Computed values

cubic NbRh<sub>3</sub> (space group Pm-3m) by DFT (r2SCAN) → unit-cell volume (Z = 1) 57.80 Å³
tetragonal TiCuAl<sub>2</sub> (space group P4/mmm) by PET-MAD-S 1.6 (machine-learned potential) → unit-cell volume 57.51 Å³, number of formula units Z 1, volume per atom 14.38 Å³
tetragonal TiW<sub>2</sub>Rh<sub>9</sub> (space group P4/mmm) by DFT (r2SCAN) → unit-cell volume (Z = 1) 168.6 Å³
monoclinic RbPrSiSe<sub>4</sub> (space group P2<sub>1</sub>) by r2SCAN+rVV10 → unit-cell volume (14 atoms) 414.1 Å³, volume per atom 29.58 Å³
monoclinic Ca<sub>5</sub>Al<sub>6</sub>V<sub>4</sub>O<sub>24</sub> (space group C2) by hybrid DFT (HSE06) → unit-cell volume 969.5 Å³, number of atoms in the cell 78
tetragonal WMoPt<sub>2</sub> (space group P4/mmm) by EAM (force field) → unit-cell volume (4 atoms) 64.89 Å³
TiAuIn (space group F-43m) by DFT (r2SCAN) → unit-cell volume 248.8 Å³, number of atoms in the cell 12
tetragonal LaNiSi (space group I4<sub>1</sub>md) by DFT (r2SCAN) → unit-cell volume (12 atoms) 245.1 Å³
CdAuSn (space group P63/mmc) by MACE-MPA-0 (machine-learned potential) → unit-cell volume (6 atoms) 135.2 Å³
orthorhombic NbTaWMo (space group Cmm2) by PET-OMat-S (machine-learned potential) → unit-cell volume 136.0 Å³, number of formula units Z 2
orthorhombic Ca<sub>2</sub>PtAu (space group Amm2) by optB88-vdW → unit-cell volume 190.3 Å³, number of atoms in the cell 8, volume per atom 23.79 Å³
HfPt2Si2 (space group I4/mmm) by HISS+SOC → unit-cell volume 157.1 Å³, number of atoms in the cell 10
tetragonal Ba<sub>4</sub>Zn<sub>3</sub>AgGe<sub>4</sub> (space group I-42m) by hybrid DFT (HSE06) → unit-cell volume 653.8 Å³, number of formula units Z 2, volume per atom 27.24 Å³
TiFe (space group P63/mmc) by DFT (r2SCAN) → unit-cell volume (12 atoms) 168.1 Å³
orthorhombic CoNiSi (space group Pnma) by PET-OMat-S (machine-learned potential) → unit-cell volume 129.6 Å³, number of formula units Z 4
tetragonal ScGeO (space group P4/nmm) by DFT (r2SCAN) → unit-cell volume 93.60 Å³, number of formula units Z 2
tetragonal Y<sub>3</sub>Pt<sub>12</sub>Sb (space group P4/mmm) by DFT (r2SCAN) → unit-cell volume (Z = 1) 272.5 Å³
cubic Sn<sub>3</sub>InN (space group Pm-3m) by r2SCAN+rVV10 → unit-cell volume (Z = 1) 109.5 Å³, volume per atom 21.90 Å³
cubic SrLa<sub>3</sub>SbSe<sub>3</sub> (space group Pm-3m) by r2SCAN+rVV10 → unit-cell volume (8 atoms) 243.6 Å³, volume per atom 30.45 Å³
NbNCl2 (space group Cmcm) by r2SCAN+U+rVV10 → unit-cell volume 421.3 Å³, number of atoms in the cell 16
Ta5Cu (space group P4/mmm) by PET-OMat-S (machine-learned potential) → unit-cell volume (Z = 1) 103.3 Å³
rhombohedral Sn<sub>5</sub>Si<sub>9</sub> (space group R3m) by GFN1-xTB (tight binding) → unit-cell volume (hexagonal axes) 1069 Å³, number of formula units Z 3, volume per atom 25.46 Å³
K2Pd3Te4 (space group Fmmm) by hybrid DFT (HSE06) → unit-cell volume 1119 Å³, number of formula units Z 4, volume per atom 31.07 Å³
Al₂GaInSb₄ (space group #121) by DFT (r2SCAN) → unit-cell volume (16 atoms) 490.4 Å³
orthorhombic TlCuThTe<sub>3</sub> (space group Cmcm) by DFT-PBEsol → unit-cell volume (24 atoms) 738.5 Å³
triclinic Be<sub>8</sub>SnGe<sub>7</sub>As<sub>4</sub>P<sub>12</sub> (space group P1) by r2SCANh → unit-cell volume (32 atoms) 583.0 Å³
tetragonal LaSb<sub>2</sub>O<sub>4</sub>Br (space group P4/mmm) by DFT-PBEsol → unit-cell volume 134.6 Å³, number of formula units Z 1
Th2Pd2In (space group P4/mbm) by DFT (r2SCAN) → unit-cell volume 240.4 Å³, number of atoms in the cell 10, volume per atom 24.04 Å³
hexagonal La<sub>3</sub>Pt<sub>2</sub>CuIn<sub>3</sub> (space group P-62m) by r2SCAN+D3(BJ)-ATM → unit-cell volume 211.4 Å³, number of atoms in the cell 9, volume per atom 23.49 Å³
SnO2 (space group C2/m) by N12 → unit-cell volume 229.7 Å³, number of formula units Z 6
orthorhombic GaAl<sub>3</sub>N<sub>4</sub> (space group Amm2) by PET-OMAD-S (machine-learned potential) → unit-cell volume 171.4 Å³, number of atoms in the cell 16
orthorhombic RaBaTh<sub>2</sub>O<sub>6</sub> (space group Imm2) by hybrid DFT (HSE06) → unit-cell volume 369.8 Å³, number of formula units Z 2